Computed values

PbSnF6 (lead tin fluoride) (#148)
functional: DFT-r2SCAN
unit cell volume (hexagonal axes, Z = 3): 323.8 Å³
volume per atom: 13.49 Å³

B2 Ba1 Ge1 O6 (#1)
functional: DFT-r2SCAN
unit cell volume (10 atoms): 113.0 Å³

SrCaTi2O6 (strontium calcium titanium oxide) (#121)
functional: rigid-ion Morse (force field)
unit cell volume (20 atoms): 234.1 Å³

Ti3Mo5 (Amm2)
functional: r2SCAN+SOC
unit cell volume: 252.8 Å³
number of formula units Z: 2
volume per atom: 15.80 Å³

L12 CrNi3
functional: DFT-r2SCAN
unit cell volume: 43.92 Å³
number of formula units Z: 1

SiH8 (I-4m2)
functional: r2SCAN+D3(BJ)
unit cell volume (Z = 2): 198.9 Å³

Th7Co4Si9 (thorium cobalt silicide) (#174)
functional: DFT-r2SCAN
unit cell volume (Z = 1): 398.6 Å³

intermetallic AcMg2Pt (#63)
functional: DFT-r2SCAN
unit cell volume (Z = 4): 398.9 Å³

LaAg2O4 (lanthanum silver oxide) (#15)
functional: DFT-r2SCAN
unit cell volume (Z = 4): 386.1 Å³

SrPt2As2 (strontium platinum arsenide) (#14)
functional: DFT-r2SCAN
unit cell volume: 400.4 Å³
number of formula units Z: 4

fluorite-type MgF2 (#225)
functional: AM05
unit cell volume: 120.9 Å³
number of atoms in the cell: 12
volume per atom: 10.07 Å³

intermetallic HfRhPdZn (#119)
functional: DFT-r2SCAN
unit cell volume: 123.4 Å³
number of atoms in the cell: 8
volume per atom: 15.43 Å³

O11 Pb2 Se2 V2 (#2)
functional: revTPSS
unit cell volume (34 atoms): 480.4 Å³

hcp Rh (P63/mmc)
functional: GFN1-xTB (tight binding)
unit cell volume: 28.80 Å³
number of atoms in the cell: 2

intermetallic Ta7Ir (#200)
functional: OFR2
unit cell volume (8 atoms): 139.4 Å³
volume per atom: 17.43 Å³

intermetallic Ca5Ag (#123)
functional: BEEF-vdW
unit cell volume: 225.2 Å³
number of atoms in the cell: 6

intermetallic Lu2PdAg (#123)
functional: MS1
unit cell volume: 83.29 Å³
number of formula units Z: 1

VSn2PtTe8 (P-3m1)
functional: rev-vdW-DF2
unit cell volume: 342.8 Å³
number of atoms in the cell: 12

Al1 As3 Ga4 P2 (#119)
functional: DFT-PBEsol
unit cell volume: 432.8 Å³
number of formula units Z: 2
volume per atom: 21.64 Å³

Nb6IrPt (Pm-3)
functional: DFT-HSE06
unit cell volume: 135.7 Å³
number of formula units Z: 1

SnMgO2 (tin magnesium oxide) (#39)
functional: DFT (LDA)
unit cell volume: 208.0 Å³
number of formula units Z: 4

intermetallic Ta3Mo (#225)
functional: DFT-PBEsol
unit cell volume (Z = 4): 271.6 Å³

intermetallic U3RuRh2Sn3 (#174)
functional: MACE-MPA-0 (machine-learned potential)
unit cell volume: 188.3 Å³
number of formula units Z: 1
volume per atom: 20.92 Å³

TiTa2AlC2 (titanium tantalum aluminum carbide) (#194)
functional: DFT-r2SCAN
unit cell volume: 154.9 Å³
number of atoms in the cell: 12